First-principles data

We ran HSE06 + SOC on conduction-band electrons in BaS<sub>4</sub>Sc<sub>2</sub> [Pnma] and found that its highest power factor normalised by the relaxation time at 300 K is 3.9 ×10¹⁰ W/(m K² s), its highest power factor normalised by the relaxation time at 600 K is 10 ×10¹⁰ W/(m K² s) and its highest power factor normalised by the relaxation time at 900 K is 17 ×10¹⁰ W/(m K² s).
When holes in wurtzite-derived N<sub>2</sub>TiZn is calculated with r²SCAN + SOC, the highest power factor normalised by the relaxation time at 300 K is 22 ×10¹⁰ W/(m K² s), the highest power factor normalised by the relaxation time at 600 K is 46 ×10¹⁰ W/(m K² s) and the highest power factor normalised by the relaxation time at 900 K is 62 ×10¹⁰ W/(m K² s).
When electrons in Ag3SbS4 [Pmn21] is calculated with r²SCAN + SOC (remark: The undoped crystal's own electrons and holes change the coefficient by 10 μV/K or more up to 10¹⁸ per cm³ at 900 K, and the second set's often at heavier doping and lower temperature too. Those values hang on the gap, and on giving electrons and holes the same relaxation time. r2SCAN usually makes a gap too narrow. HSE06 gives these bands a gap of 1.20 eV), the highest power factor normalised by the relaxation time at 300 K is 1.3 ×10¹⁰ W/(m K² s), the highest power factor normalised by the relaxation time at 600 K is 3.6 ×10¹⁰ W/(m K² s) and the highest power factor normalised by the relaxation time at 900 K is 6.4 ×10¹⁰ W/(m K² s).
When electrons in Tl3NbS4 [I-43m] is calculated with r²SCAN + SOC, the maximum PF/τ at 300 K with a Seebeck coefficient of at least 100 μV/K in magnitude is 3.8 ×10¹⁰ W/(m K² s).
We ran HSE06 + SOC on holes in AgNbS<sub>3</sub> [Cmcm] and found that its highest power factor normalised by the relaxation time at 300 K is 3.9 ×10¹⁰ W/(m K² s), its highest power factor normalised by the relaxation time at 600 K is 11 ×10¹⁰ W/(m K² s) and its highest power factor normalised by the relaxation time at 900 K is 23 ×10¹⁰ W/(m K² s).
We ran r²SCAN + SOC on holes in Sr3(BO3)As [P63/mmc] and found that its highest power factor normalised by the relaxation time at 300 K is 28 ×10¹⁰ W/(m K² s) and its highest power factor normalised by the relaxation time at 600 K is 37 ×10¹⁰ W/(m K² s).
When conduction-band electrons in CrLa<sub>2</sub>O<sub>6</sub> [C2/c] is calculated with r²SCAN + SOC (remark: The electrons are so heavy that they may hop rather than move in bands, which the calculation assumes), the highest power factor normalised by the relaxation time at 600 K is 11 ×10¹⁰ W/(m K² s) and the highest power factor normalised by the relaxation time at 900 K is 11 ×10¹⁰ W/(m K² s).
We ran r²SCAN + SOC on conduction-band electrons in CuAu-ordered AsGa<sub>2</sub>Sb (remark: The undoped crystal's own electrons and holes change the coefficient by 10 μV/K or more up to 10¹⁸ per cm³ at 600 K and up to 10¹⁹ at 900 K, and the second set's often at heavier doping and lower temperature too. Those values hang on the gap, and on giving electrons and holes the same relaxation time. r2SCAN usually makes a gap too narrow. HSE06 gives these bands a gap of 0.47 eV) and found that its highest power factor normalised by the relaxation time at 300 K is 3.4 ×10¹⁰ W/(m K² s), its highest power factor normalised by the relaxation time at 600 K is 12 ×10¹⁰ W/(m K² s) and its highest power factor normalised by the relaxation time at 900 K is 29 ×10¹⁰ W/(m K² s).